Computed values

B3Ba3InO9 (space group R-3) by r²SCAN -> me* 0.67 mₑ
Li2RbPSe4 (space group I-42m) by r²SCAN+D4 -> me* 0.57 mₑ
CdMgSeTe (space group R3m) by r²SCAN+rVV10 -> me* 0.17 mₑ
NbO20Ta3V4 (space group Pm) by r²SCAN -> me* 0.79 mₑ
Ba3LiO6Ta (space group R-3c) by r²SCAN -> me* 0.94 mₑ
CdPbSe2 (space group P4/nmm) by HSEsol -> me* 0.26 mₑ
C11H12ClO4P (space group P-1) by r²SCAN+rVV10 -> me* 3.70 mₑ
CaF6GaRb (space group Imma) by r²SCAN -> me* 0.57 mₑ
Mg2Se3Te2Zn3 (space group R3m), P = 1 GPa by SOGGA -> me* 0.10 mₑ
AgCdCuGeSSe3 (space group P1) by r²SCAN+rVV10 (remark: doubtful: the gap is so narrow that the bands may be inverted) -> me* 0.06 mₑ
CrS4V (space group C2) by r²SCAN+rVV10 -> me* 2.90 mₑ
Se2W (space group P-6m2) by r²SCAN+rVV10 -> me* 0.63 mₑ
C15H17NO2S (space group P-1) by r²SCAN+rVV10 -> me* 12.00 mₑ
CuIrS2 (space group P21/m) by r²SCAN+rVV10 (remark: doubtful) -> me* 0.37 mₑ
Br2CaCd (space group R-3m) by HSE06 -> me* 0.37 mₑ
CdF6Na2Pd (space group P21/c) by r²SCAN -> me* 8.00 mₑ
Ag2In2SeTe3 (space group C2) by r²SCAN+rVV10 -> me* 0.07 mₑ
Ba2Fe2O5 (space group Imma) by r²SCAN+U -> me* 2.00 mₑ
C14H12O8S4 (space group P-1), P = 1.5 GPa by rVV10 (remark: doubtful) -> me* 3.42 mₑ
LiOsSiTa (space group F-43m) by WC -> me* 0.33 mₑ
Br6CdKTm (space group P-31c) by r²SCAN+rVV10 -> me* 0.81 mₑ
FeMgO4V (space group P41) by r²SCAN+U -> me* 3.40 mₑ
CaNbO6V (space group Cm), +1.5% shear, axes [010] and [100] by PBEsol (remark: doubtful) -> me* 2.47 mₑ
Cd4SSeTe2 (space group P3m1) by r²SCAN -> me* 0.10 mₑ
BaAl4Se7 (space group Pmn21) by r²SCAN+rVV10 -> me* 0.44 mₑ
CuMgMn3O8 (space group C2/m) by r²SCAN+U -> me* 1.20 mₑ
BaCe2CoS5 (space group I4/mcm) by r²SCAN -> me* 3.30 mₑ
Ba3Ga2N4 (space group Pnna) by r²SCAN -> me* 0.42 mₑ
MnV(P2O7)2 (space group P1) by r²SCAN+U -> me* 3.70 mₑ
GeMg2O4 (space group Fd-3m), P = 7.5 GPa by HLE17 -> me* 0.39 mₑ
AmCrO6Sr2 (space group P21/c) by r²SCAN+U -> me* 2.80 mₑ
Cl6NaSr2Tl (space group R3) by r²SCAN+rVV10 -> me* 1.10 mₑ